DFT results

crystal; symmetry; functional; result
Cu2RhF6; R-3; rVV10; cell volume V (hexagonal axes, Z = 3) 368.3 Å³
Sn5GeSi4; Imm2; DFT (PBE); "unit cell volume 572.9 Å³; number of formula units Z 2"
NdTe3; P21/m; r2SCAN+D4; "cell volume V 279.2 Å³; number of formula units Z 2"
MoO3; R-3m; PET-OMAD-S (machine-learned potential); "volume of the unit cell (hexagonal axes, Z = 3) 163.4 Å³; volume per atom 13.62 Å³"
Sc3Zn8Al; R3m; r2SCAN meta-GGA; volume of the unit cell (hexagonal axes, Z = 3) 582.5 Å³
TiWS3Se; R3m; r2SCAN+D3(BJ); "unit cell volume (hexagonal axes) 342.7 Å³; number of formula units Z 3"
Sr2PtTiO5; Pmm2; HSE06 hybrid DFT; "volume of the conventional unit cell 119.1 Å³; number of atoms in the cell 9"
Cd3Hg2ZnTe6; P3m1; PET-OMat-S+D3(BJ) (machine-learned potential); "volume of the unit cell 405.3 Å³; number of formula units Z 1"
Ge3Cl2Br4; P-3m1; rev-vdW-DF2; "unit cell volume 253.8 Å³; number of atoms in the cell 9"
ScSbO4; I-4; r2SCAN meta-GGA; "unit cell volume 319.5 Å³; number of atoms in the cell 12"
SmNi2P2; Fmmm; SevenNet-l3i5 (machine-learned potential); "conventional cell volume 291.2 Å³; number of formula units Z 4; volume per atom 14.56 Å³"
Tl2CePuS4; P2/m; r2SCAN+rVV10; "cell volume 220.2 Å³; number of formula units Z 1"
Sn2HgZn2Se5; R3m; r2SCAN meta-GGA; "unit cell volume (hexagonal axes) 880.5 Å³; number of atoms in the cell 30; volume per atom 29.35 Å³"
SbBP2; P-3m1; r2SCAN+rVV10; volume of the unit cell (Z = 2) 145.6 Å³
Pd2BeAl; Fm-3m; DFT (PBEsol); "volume of the unit cell (Z = 4) 202.6 Å³; volume per atom 12.66 Å³"
HfN; P63/mmc; DFT (PBEsol); "unit-cell volume 45.67 Å³; number of formula units Z 2; volume per atom 11.42 Å³"